We ran HSE06 + SOC on MgS/ZnS0.6875Te0.3125 on GaAs(001) and found that its calculated Eg(MgS) is 4.534 eV.
When Al0.375Ga0.625N/In0.25Al0.75N on GaN(0001) is calculated with HSE06 + SOC, the calculated Eg(Al₀.₃₇₅Ga₀.₆₂₅N) is 3.88 eV and the calculated Eg(In₀.₂₅Al₀.₇₅N) is 3.57 eV.
When Al0.125Ga0.875N/In0.25Al0.75N on GaN(0001) is calculated with HSE06 + SOC, the calculated Eg(Al₀.₁₂₅Ga₀.₈₇₅N) is 3.466 eV and the calculated Eg(In₀.₂₅Al₀.₇₅N) is 3.569 eV.